With HSE06, we obtain for TlCeTeS [R3m, no. 160] a theoretical band gap of 1.95 eV.
With HSE06, we obtain for Zr3AlN [Cmcm, no. 63] (-0.8% equibiaxial strain in (010)) a theoretical band gap of 0.00 eV.
Calculations on CaZn [P4/mmm] (on the lattice of EuZn) with HSE06 yield a theoretical band gap of 0.00 eV.
Calculations on Ce2Ti2O5S2 [I4/mmm, no. 139] with HSE06 yield a theoretical band gap of 0.81 eV.